formula  space group  method  remark  result
orthorhombic PtSrGe3  Fmm2  HSE06  -  conventional cell volume (Z = 4) 410.7 Å³
tetragonal V2InLuO8  I-4m2  MS-B86bl  -  cell volume V 309.5 Å³; number of formula units Z 2
In2ScAlN4  Cm  PET-OMat-S+D3(BJ) (machine-learned potential)  -  unit cell volume 222.8 Å³; number of formula units Z 2
cubic RuTi3  Fm-3m  HSE06  doubtful: the cells may be in different spin or electronic states, so their differences needn't come from the stated change  unit-cell volume 244.8 Å³; number of atoms in the cell 16
rhombohedral CSi9  R3m  PBE  -  unit cell volume (hexagonal axes) 553.7 Å³; number of atoms in the cell 30
orthorhombic WTa  Cmmm  PBEsol  -  volume of the conventional unit cell (Z = 2) 66.08 Å³; volume per atom 16.52 Å³
half-Heusler BiMgLi  -  LDA  -  unit-cell volume 296.7 Å³; number of atoms in the cell 12
orthorhombic Mo4C3Si  Pmm2  HSE06  -  conventional cell volume (8 atoms) 90.33 Å³
orthorhombic BiB3O6  -  r2SCAN  -  cell volume V (Z = 4) 353.2 Å³
Cd2SSe  R-3m  SevenNet-0 (machine-learned potential)  -  unit cell volume (hexagonal axes) 535.2 Å³; number of formula units Z 6
Sr2SH2  P-3m1  SG4  -  unit cell volume 102.5 Å³; number of atoms in the cell 5; volume per atom 20.50 Å³
cubic Zr4CN3  Pm-3m  MACE-MPA-0 (machine-learned potential)  -  cell volume V 99.02 Å³; number of atoms in the cell 8; volume per atom 12.38 Å³
tetragonal Ag2Ca2SeTeF2  P4mm  SevenNet-l3i5 (machine-learned potential)  -  volume of the conventional unit cell 161.6 Å³; number of atoms in the cell 8
Zn3Si2O7  P21  r2SCAN  -  unit-cell volume (48 atoms) 581.8 Å³
tetragonal RuO2  I41/amd  PBEsol  -  unit-cell volume 141.9 Å³; number of atoms in the cell 12
monoclinic BiNaO2  C2/c  r2SCAN+rVV10  -  cell volume 241.9 Å³; number of formula units Z 4